Simulation summary

| crystal | space group | theory | result |
|---|---|---|---|
| BiCu2O4 | I-4, no. 82 | r2SCAN+U | unit cell volume 315.0 Å³; number of formula units Z 4 |
| La2Ru4AlIn3B2 | I4mm, no. 107 | PET-MAD-S 1.6 (machine-learned potential) | unit-cell volume 432.9 Å³; number of formula units Z 2 |
| CaZrTeO6 | P312, no. 149 | PBEsol | volume of the unit cell (9 atoms) 123.0 Å³ |
| Pd3LiAg2O6 | P2/m, no. 10 | r2SCAN | conventional cell volume (12 atoms) 151.4 Å³; volume per atom 12.62 Å³ |
| KCu4F8 | C2/m, no. 12 | r2SCAN+U | unit cell volume 426.4 Å³; number of atoms in the cell 26 |
| WCo3Si5 | I-4m2 | GFN1-xTB (tight binding) | unit cell volume (Z = 2) 259.0 Å³ |
| NbMoCo6 | P-6m2, no. 187 | PBEsol | unit cell volume (8 atoms) 90.62 Å³; volume per atom 11.33 Å³ |
| SrAu2Ga2 | P4/nmm, no. 129 | PBEsol | conventional cell volume 209.0 Å³; number of formula units Z 2 |